{"compound": "LiNbO3(11−20) (lithium niobate type)/Ni(001) interface", "method": "r2SCAN+rVV10", "remark": "this method failed a lab check: a work of adhesion's change between two substrates", "interfacial work of separation [J m⁻²]": 1.71, "interfacial work of adhesion (bounded above by 2γ of the metal) [J m⁻²]": 1.71, "contact angle [°]": 114}
{"compound": "rhombohedral TiVO3", "space_group": "R-3", "system": "temperature: 300", "method": "r2SCAN", "remark": "without scattering by spins", "lattice thermal conductivity along the most conductive direction at room temperature (BTE, r2SCAN) [W/mK]": 16.74, "average lattice thermal conductivity κ_L at room temperature without isotope scattering (Boltzmann transport equation, r2SCAN) [W/mK]": 14.92, "lattice contribution to the thermal conductivity along a at room temperature (Boltzmann transport, r2SCAN functional) [W/mK]": 13.91, "BTE-calculated b-direction phonon thermal conductivity κ_ph at room temperature in r2SCAN [W/mK]": 13.91, "c-axis phonon thermal conductivity κ_ph at room temperature (Boltzmann transport equation, r²SCAN meta-GGA) [W/mK]": 16.74}
{"compound": "monoclinic C11H14N4O9", "space_group": "P21", "method": "r2SCAN+rVV10", "energy above the convex hull [meV/atom]": 432, "atomisation energy per atom [eV/atom]": 4.59, "crystal density [g/cm³]": 1.68}
{"compound": "4H-ZnS", "space_group": "P63mc", "system": "+1% uniaxial strain along [11-20]", "method": "r2SCAN", "average strain perpendicular to the loading direction [%]": -0.292}
{"compound": "cubic ZnMnCr4S8", "space_group": "F-43m", "method": "r2SCAN", "average phonon frequency of the Zn atoms [cm-1]": 146, "average phonon frequency of the Mn atoms [cm-1]": 180, "average phonon frequency of the Cr atoms [cm-1]": 238, "average phonon frequency of the S atoms [cm-1]": 274}
{"compound": "hexagonal CaAg2", "space_group": "P6/mmm", "method": "PBEsol+D3(BJ)", "remark": "doubtful: it relaxed to a cell whose proportions differ from the given one's by over 8%", "C13 [GPa]": 36.35, "C33 [GPa]": 59.17, "C44 [GPa]": 24.22, "Voigt-Reuss-Hill Poisson ratio ν_VRH": 0.318, "speed of sound (longitudinal, polycrystalline) [km/s]": 3.730, "transverse wave speed c_T in a polycrystalline solid [km/s]": 1.926}
{"compound": "hexagonal La3Mg3Pd2Au", "space_group": "P-62m", "method": "r2SCAN", "n(La 5d) per atom summed over filled states": 2.4, "occupied La 5d band center relative to the Fermi level [eV]": -1.87, "n(La 4f) per atom summed over filled states": 0.2, "occupied La 4f band center relative to the Fermi level [eV]": -1.68, "n(Pd 4d) per atom summed over filled states": 9.3, "occupied Pd 4d band center relative to the Fermi level [eV]": -3.33}
{"compound": "monoclinic RhPtZn", "space_group": "Pm", "method": "r2SCAN", "DOS at E_F [per eV per atom]": 0.68}
{"compound": "tetragonal La2Rh3IrGe4", "space_group": "P-4m2", "method": "r2SCAN", "unscreened plasma energy of the conduction electrons [eV]": 3.98, "minimum Drude plasma frequency over polarization directions [eV]": 2.37, "lowest-energy plasmon [eV]": 15.22, "localised surface plasmon Q factor (−ε_1/ε_2) for 633 nm light": 0.08, "solar absorptivity of the opaque material [%]": 44, "visible transmittance T_vis at a film thickness of 10 nm [%]": 33}
{"compound": "β-NaFeO2-type MgSiN2", "method": "an optimally tuned hybrid", "calculated E_g [eV]": 6.42, "experiment": "band gap = 5.6 eV (X-ray emission and absorption)"}
{"compound": "Na3PuCl8", "space_group": "P2", "method": "r2SCAN+rVV10", "m_e* along [101] [m_e]": 22}
{"compound": "InGaSSe", "space_group": "Pmn21", "system": "(100) surface, 7.8 Å film", "method": "HISS", "E_vac − E_CBM [eV]": 4.41}